Calculated properties

Na2Sn5Br12 in #12 was studied in r²SCAN+rVV10, where its electric field gradient V_zz at Na equals -0.61 ×10²¹ V/m², its asymmetry parameter of the electric field gradient at Na equals 0.25, its magnitude of the Na quadrupole coupling constant equals 1.54 MHz and its highest Na NQR frequency equals 0.776 MHz.
Within r²SCAN+rVV10, Th3P4-type Nd3Te4 is found to have an electric field gradient V_zz at Te of 3.26 ×10²¹ V/m² and an asymmetry parameter of the electric field gradient at Te of 0.00.
Within r2SCAN, BaIr2Al9 in #191 is found to have an electric field gradient V_zz at Ba of -2.00 ×10²¹ V/m², an asymmetry parameter of the electric field gradient at Ba of 0.00, a magnitude of the Ba quadrupole coupling constant of 11.4 MHz and a highest Ba NQR frequency of 5.71 MHz.
Within r2SCAN, Cs5Rb3F8 in R-3m is found to have an electric field gradient V_zz at Rb of 1.48 ×10²¹ V/m², an asymmetry parameter of the electric field gradient at Rb of 0.94, a magnitude of the Rb quadrupole coupling constant of 4.77 MHz and a highest Rb NQR frequency of 2.71 MHz.
MgCu4As2 in #136 was studied in r2SCAN, where its electric field gradient V_zz at Mg equals -0.58 ×10²¹ V/m², its asymmetry parameter of the electric field gradient at Mg equals 0.04, its magnitude of the Mg quadrupole coupling constant equals 2.81 MHz, its highest Mg NQR frequency equals 0.842 MHz, its electric field gradient V_zz at Cu equals 1.46 ×10²¹ V/m² and its asymmetry parameter of the electric field gradient at Cu equals 0.41.
Within r2SCAN, Ag4SF4 in #12 is found to have an electric field gradient V_zz at S of 3.13 ×10²¹ V/m², an asymmetry parameter of the electric field gradient at S of 0.59, a magnitude of the S quadrupole coupling constant of 5.24 MHz and a highest S NQR frequency of 2.77 MHz.
Within r2SCAN, Y2CBi in #194 is found to have an electric field gradient V_zz at Y of 1.76 ×10²¹ V/m², an asymmetry parameter of the electric field gradient at Y of 0.00, an electric field gradient V_zz at C of 0.44 ×10²¹ V/m², an asymmetry parameter of the electric field gradient at C of 0.00, an electric field gradient V_zz at Bi of -79.1 ×10²¹ V/m² and an asymmetry parameter of the electric field gradient at Bi of 0.00.
Within r2SCAN, Mo2N in P63/mmc is found to have an electric field gradient V_zz at Mo of -2.74 ×10²¹ V/m², an asymmetry parameter of the electric field gradient at Mo of 0.00, a magnitude of the Mo quadrupole coupling constant of 1.46 MHz, a highest Mo NQR frequency of 0.437 MHz, an electric field gradient V_zz at N of 0.41 ×10²¹ V/m² and an asymmetry parameter of the electric field gradient at N of 0.00.
RbCaLaCl6 in #163 was studied in r²SCAN+rVV10, where its electric field gradient V_zz at Cl equals -2.35 ×10²¹ V/m², its asymmetry parameter of the electric field gradient at Cl equals 0.39, its magnitude of the Cl quadrupole coupling constant equals 4.64 MHz and its highest Cl NQR frequency equals 2.37 MHz.
PtSiS in #198 was studied in r2SCAN, where its electric field gradient V_zz at Si equals 4.02 ×10²¹ V/m², its asymmetry parameter of the electric field gradient at Si equals 0.00, its electric field gradient V_zz at S equals 0.98 ×10²¹ V/m², its asymmetry parameter of the electric field gradient at S equals 0.00, its magnitude of the S quadrupole coupling constant equals 1.64 MHz and its highest S NQR frequency equals 0.822 MHz.
Within r²SCAN+rVV10, C12H13N3S in #2 is found to have an electric field gradient V_zz at S of -21.7 ×10²¹ V/m², an asymmetry parameter of the electric field gradient at S of 0.84, a magnitude of the S quadrupole coupling constant of 36.4 MHz and a highest S NQR frequency of 20.2 MHz.
TlErF4 in #63 was studied in r2SCAN, where its electric field gradient V_zz at Tl equals 7.35 ×10²¹ V/m² and its asymmetry parameter of the electric field gradient at Tl equals 0.01.
Within r²SCAN+rVV10, Ta2S in P4/nmm is found to have an electric field gradient V_zz at S of 2.09 ×10²¹ V/m², an asymmetry parameter of the electric field gradient at S of 0.00, a magnitude of the S quadrupole coupling constant of 3.51 MHz and a highest S NQR frequency of 1.75 MHz.
nickel carbide (Ni3C) in #62 was studied in r2SCAN, where its electric field gradient V_zz at C equals 0.92 ×10²¹ V/m² and its asymmetry parameter of the electric field gradient at C equals 0.91.
MnFeSn4 in I4/mcm was studied in r2SCAN, where its electric field gradient V_zz at Sn equals -10.5 ×10²¹ V/m² and its asymmetry parameter of the electric field gradient at Sn equals 0.39.
FeCuGe in #129 was studied in r2SCAN, where its electric field gradient V_zz at Fe equals 1.56 ×10²¹ V/m², its asymmetry parameter of the electric field gradient at Fe equals 0.00, its electric field gradient V_zz at Cu equals -2.84 ×10²¹ V/m², its asymmetry parameter of the electric field gradient at Cu equals 0.00, its magnitude of the Cu quadrupole coupling constant equals 15.1 MHz and its highest Cu NQR frequency equals 7.56 MHz.
Within r2SCAN, Sc4ON3 in #221 is found to have an electric field gradient V_zz at O of 0.00 ×10²¹ V/m², an electric field gradient V_zz at N of -0.57 ×10²¹ V/m², an asymmetry parameter of the electric field gradient at N of 0.00, a magnitude of the N quadrupole coupling constant of 0.283 MHz and a highest N NQR frequency of 0.212 MHz.
Within r2SCAN, Sc2CoIn in #123 is found to have an electric field gradient V_zz at Sc of 0.75 ×10²¹ V/m², an asymmetry parameter of the electric field gradient at Sc of 0.00, a magnitude of the Sc quadrupole coupling constant of 3.96 MHz, a highest Sc NQR frequency of 0.849 MHz, an electric field gradient V_zz at Co of 3.12 ×10²¹ V/m² and an asymmetry parameter of the electric field gradient at Co of 0.00.
Within r2SCAN, lutetium nickel borocarbide (LuNi2B2C) in #139 is found to have an electric field gradient V_zz at C of -1.83 ×10²¹ V/m² and an asymmetry parameter of the electric field gradient at C of 0.00.
K4MnSc3Te8 in #166 was studied in r²SCAN+rVV10, where its electric field gradient V_zz at Mn equals -0.03 ×10²¹ V/m², its electric field gradient V_zz at Sc equals 0.36 ×10²¹ V/m², its asymmetry parameter of the electric field gradient at Sc equals 0.61, its magnitude of the Sc quadrupole coupling constant equals 1.91 MHz and its highest Sc NQR frequency equals 0.393 MHz.
Ca3Ni2P3 in Cmcm was studied in r2SCAN, where its electric field gradient V_zz at Ni equals 4.77 ×10²¹ V/m², its asymmetry parameter of the electric field gradient at Ni equals 0.39, its magnitude of the Ni quadrupole coupling constant equals 18.7 MHz and its highest Ni NQR frequency equals 9.59 MHz.
LaRhAu in #14 was studied in r2SCAN, where its electric field gradient V_zz at La equals -9.67 ×10²¹ V/m², its magnitude of the La quadrupole coupling constant equals 48.2 MHz, its highest La NQR frequency equals 9.48 MHz, its electric field gradient V_zz at Rh equals -14.9 ×10²¹ V/m² and its asymmetry parameter of the electric field gradient at Rh equals 0.92.
Within r2SCAN, SrRh2Bi2 in #11 is found to have an electric field gradient V_zz at Sr of -2.33 ×10²¹ V/m², an asymmetry parameter of the electric field gradient at Sr of 0.72, a magnitude of the Sr quadrupole coupling constant of 17.2 MHz and a highest Sr NQR frequency of 2.74 MHz.
BiCrIrO6 in #102 was studied in r²SCAN+U, where its electric field gradient V_zz at Bi equals 18.9 ×10²¹ V/m², its magnitude of the Bi quadrupole coupling constant equals 193 MHz, its highest Bi NQR frequency equals 32.1 MHz, its electric field gradient V_zz at Cr equals 0.91 ×10²¹ V/m² and its asymmetry parameter of the electric field gradient at Cr equals 0.02.
Hf3Zr3AuSb2 in #189 was studied in r2SCAN, where its electric field gradient V_zz at Hf equals 9.24 ×10²¹ V/m², its magnitude of the Hf quadrupole coupling constant equals 753 MHz, its highest Hf NQR frequency equals 160 MHz, its electric field gradient V_zz at Zr equals -6.28 ×10²¹ V/m² and its asymmetry parameter of the electric field gradient at Zr equals 0.87.
C6H8K2O8 in P21/c was studied in r²SCAN+rVV10, where its electric field gradient V_zz at K equals -2.36 ×10²¹ V/m², its asymmetry parameter of the electric field gradient at K equals 0.48, its magnitude of the K quadrupole coupling constant equals 3.44 MHz and its highest K NQR frequency equals 1.78 MHz.
Within r²SCAN+rVV10, SiOF2 in #52 is found to have an electric field gradient V_zz at F of 10.8 ×10²¹ V/m² and an asymmetry parameter of the electric field gradient at F of 0.08.
Within r2SCAN, Y12Fe6Bi in #204 is found to have an electric field gradient V_zz at Y of -7.15 ×10²¹ V/m², an asymmetry parameter of the electric field gradient at Y of 0.58, an electric field gradient V_zz at Fe of -4.56 ×10²¹ V/m², an asymmetry parameter of the electric field gradient at Fe of 0.14 and an electric field gradient V_zz at Bi of 0.00 ×10²¹ V/m².
Within r2SCAN, Zr4AgZn3 in #123 is found to have an electric field gradient V_zz at Zr of 1.02 ×10²¹ V/m², an asymmetry parameter of the electric field gradient at Zr of 0.62, a magnitude of the Zr quadrupole coupling constant of 4.34 MHz, a highest Zr NQR frequency of 1.22 MHz and an electric field gradient V_zz at Ag of -0.01 ×10²¹ V/m².
Within r2SCAN, Y2RuRh in #123 is found to have an electric field gradient V_zz at Y of 0.24 ×10²¹ V/m², an asymmetry parameter of the electric field gradient at Y of 0.00, an electric field gradient V_zz at Ru of 1.97 ×10²¹ V/m², an asymmetry parameter of the electric field gradient at Ru of 0.00, a magnitude of the Ru quadrupole coupling constant of 21.9 MHz and a highest Ru NQR frequency of 6.58 MHz.
Within r²SCAN+rVV10, K2MnHf3S8 in #160 is found to have an electric field gradient V_zz at Mn of 0.65 ×10²¹ V/m², an asymmetry parameter of the electric field gradient at Mn of 0.02, a magnitude of the Mn quadrupole coupling constant of 5.18 MHz, a highest Mn NQR frequency of 1.56 MHz, an electric field gradient V_zz at Hf of 6.49 ×10²¹ V/m² and an asymmetry parameter of the electric field gradient at Hf of 0.22.
Within r2SCAN, HoPdGa in Pnma is found to have an electric field gradient V_zz at Pd of 11.4 ×10²¹ V/m², an asymmetry parameter of the electric field gradient at Pd of 0.28, a magnitude of the Pd quadrupole coupling constant of 183 MHz, a highest Pd NQR frequency of 54.0 MHz, an electric field gradient V_zz at Ga of 7.39 ×10²¹ V/m² and an asymmetry parameter of the electric field gradient at Ga of 0.14.